Computed values

formula	symmetry	method	result
RuPdAl2	P4/mmm	vdW-DF3-opt2	unit cell volume (4 atoms) 54.59 Å³
Ca3La2Fe3O12	P-1, No. 2	r2SCAN	cell volume 243.4 Å³; number of atoms in the cell 20
Ba2FeO3	P21/c, No. 14	HSE06	cell volume V 467.8 Å³; number of formula units Z 4
InGa5AlAs7	R3m, No. 160	r2SCAN	unit cell volume (hexagonal axes, Z = 3) 989.3 Å³
Pt5Al	P-62m, No. 189	PET-OMat-S (machine-learned potential)	volume of the conventional unit cell (6 atoms) 92.47 Å³
LN-type ZnSnO3	-	rigid-ion Morse (force field)	cell volume V (hexagonal axes) 330.8 Å³; number of atoms in the cell 30
Ir2C	Pnnm, No. 58	r2SCAN	volume of the unit cell 72.35 Å³; number of formula units Z 2
Lu2Se3	P21/m	PBEsol	unit cell volume 239.9 Å³; number of atoms in the cell 10
Ba5SSe4	Immm	r2SCAN	unit cell volume 719.1 Å³; number of formula units Z 2
MgCdPb4S2Se4	Cm, No. 8	PET-MAD-S 1.6 (machine-learned potential)	unit cell volume 670.4 Å³; number of formula units Z 2
Cu2MnSn	Cmcm, No. 63	r2SCAN	cell volume 240.2 Å³; number of formula units Z 4
ordered Cd0.75Zn0.25S	Cmmm, No. 65	PET-OMat-S (machine-learned potential)	volume of the unit cell (16 atoms) 324.0 Å³
MoRu3Al2	P4/mmm	SevenNet-l3i5 (machine-learned potential)	unit cell volume (Z = 1) 85.76 Å³
ordered Ga0.2Al0.8P	I-4, No. 82	PET-MAD-S 1.6 (machine-learned potential)	unit cell volume 409.4 Å³; number of atoms in the cell 20; volume per atom 20.47 Å³
TlHS	I4/m, No. 87	HSE06	unit cell volume (24 atoms) 543.8 Å³
Li3Ba2Mn3As5	I-4m2, No. 119	r2SCAN	unit cell volume 572.3 Å³; number of formula units Z 2
α-V2O5	Pmmn, No. 59	PBEsol	volume of the conventional unit cell 174.9 Å³; number of atoms in the cell 14
SiC	P63mc, No. 186	MACE-MPA-0 (machine-learned potential)	unit cell volume 338.2 Å³; number of formula units Z 16
Y3Ru2Au	P4/mmm	PBEsol	unit cell volume (6 atoms) 120.2 Å³
SnSe	R-3m, No. 166	r2SCAN+rVV10	volume of the conventional unit cell (hexagonal axes, 12 atoms) 344.0 Å³
GeNi3Si2	P4mm, No. 99	mBEEF	unit-cell volume (6 atoms) 74.64 Å³; volume per atom 12.44 Å³
NbSn	Pm-3m, No. 221	optPBE-vdW	cell volume (2 atoms) 40.23 Å³
Zn3Al2SeS5	Cm, No. 8	HSE06	unit cell volume 473.2 Å³; number of atoms in the cell 22
WTiS3Se	Cm, No. 8	PBE+D3(BJ)	cell volume V (24 atoms) 435.5 Å³